Computed values

r2SCAN+rVV10 predicts that CuGaTe2(103) grown on CuInSe2(103), fit 2 has a work of separation of 1.41 J/m², a shortest distance across of 2.38 Å and an interface dipole of -0.37 eV.
r2SCAN meta-GGA gives LiSrPdAs2 (I-4m2) an electrons per atom (filled shells, Pd 4d) of 9.4, a band centre from the Fermi level (filled shells, Pd 4d) of -3.11 eV, an electrons per atom (filled shells, As 4s) of 1.7, a band centre from the Fermi level (filled shells, As 4s) of -11.21 eV, an electrons per atom (filled shells, As 4p) of 4.1 and a band centre from the Fermi level (filled shells, As 4p) of -3.19 eV.
r2SCAN+rVV10 with HSE06 band edges predicts that H in an interstitial position (H_i) in orthorhombic GeS2 (Fdd2) has a zero phonon line (hole capture at charge -1) of 1.86 eV, a relaxation energy (hole capture at charge -1) of 0.65 eV, an emission peak if radiative (hole capture at charge -1) of 1.20 eV and an emission width at 300 K (hole capture at charge -1) of 0.46 eV.
HSE06 hybrid DFT predicts that the complex formed by an Al-site vacancy and a substitutional La impurity at the Al site (VAl–LaAl) in α-Al2O3 (remark: La_Al–v_Al(-3) may not be converged; La_Al–v_Al can rearrange into a lower defect) has a transition level above valence band (-1/-3) of 2.39 eV and a transition level below conduction band (-1/-3) of 5.72 eV.